First-principles data

Formula & Space group & Theory & Result \\
\hline
Ga5BAs6 & Pmm2, orthorhombic & GFN1-xTB (tight binding) & unit-cell volume (12 atoms) 263.6 Å³; volume per atom 21.97 Å³ \\
W2Zr2C3 & C2/m, monoclinic & r²SCAN & unit-cell volume 183.8 Å³; number of atoms in the cell 14 \\
CuSrAs & P6_3/mmc, hexagonal & PBEsol & unit-cell volume 129.9 Å³; number of atoms in the cell 6; volume per atom 21.65 Å³ \\
Al7Cu6Co & P2/m, monoclinic & r2SCAN+rVV10 & unit-cell volume (Z = 1) 175.6 Å³ \\
ordered PbZnS1.75Se0.25 & P3m1, trigonal & PBEsol & unit-cell volume 412.7 Å³; number of atoms in the cell 16; volume per atom 25.80 Å³ \\
Ir2TaYSb2 & Pmn2_1, orthorhombic & r²SCAN & unit-cell volume (Z = 2) 257.9 Å³ \\
C & Fd-3m, cubic & rev-vdW-DF2 & unit-cell volume 45.44 Å³; number of atoms in the cell 8 \\
CoSi & Pnma, orthorhombic & r²SCAN & unit-cell volume (8 atoms) 91.84 Å³ \\
Ce4AsTe3 & I4/mmm, tetragonal & r2SCAN+rVV10 & unit-cell volume 507.7 Å³; number of formula units Z 2 \\
Nb7B4C4 & Immm & r2SCAN+rVV10 & unit-cell volume 326.4 Å³; number of formula units Z 2 \\
Na2SiO3 & Cmc2_1, orthorhombic & MS2 & unit-cell volume 305.3 Å³; number of atoms in the cell 24 \\
Pd4LaSr3As4 & C2/m, monoclinic & HSE06 & unit-cell volume (24 atoms) 559.4 Å³ \\